## rhombohedral holmium oxyfluoride
r2SCAN meta-GGA results
first moment of the normalized holmium partial phonon density of states: 145 1/cm
first moment of the normalized oxygen partial phonon density of states: 447 1/cm
first moment of the normalized fluorine partial phonon density of states: 292 1/cm

## Ba$_2$IrO$_4$ in I4$_1$/acd
r2SCAN meta-GGA results
first moment of the normalized barium partial phonon density of states: 108 1/cm
first moment of the normalized iridium partial phonon density of states: 176 1/cm
first moment of the normalized oxygen partial phonon density of states: 343 1/cm